DFT results

crystal & symmetry & theory & result \\
\hline
Mg2Zn3O5 & Cm & DFT (PBE) & cell volume 245.9 Å³; number of formula units Z 2 \\
orthorhombic Sr6V3MnO14 & Amm2, #38 & PBE+U & cell volume V (Z = 2) 629.8 Å³ \\
rhombohedral LiCaSeCl & R3m, #160 & r2SCAN meta-GGA & unit cell volume (hexagonal axes) 359.6 Å³; number of formula units Z 3 \\
SnP2S6 & R3 & r²SCAN+D4 & unit cell volume (hexagonal axes) 615.9 Å³; number of formula units Z 3 \\
trigonal Hf2TiS6 & P-3m1, #164 & rVV10 & volume of the unit cell 195.5 Å³; number of atoms in the cell 9 \\
monoclinic RbSbO2 & C2/c, #15 & PET-OMAD-S (machine-learned potential) & unit cell volume (16 atoms) 333.1 Å³; volume per atom 20.82 Å³ \\
trigonal Bi4GeTe7 & P-3m1, #164 & r²SCAN+rVV10 & cell volume (12 atoms) 402.1 Å³; volume per atom 33.51 Å³ \\
triclinic CuCoB2O5 & P-1, #2 & r²SCAN+U & unit cell volume 175.9 Å³; number of atoms in the cell 18 \\